Calculated properties

formula & space group & method & volume of the conventional unit cell (Z = 1) [Å³] \\
\hline
Ag3CuPd2Sn2 & Pm & PET-OMat-S (machine-learned potential) & 139.6 \\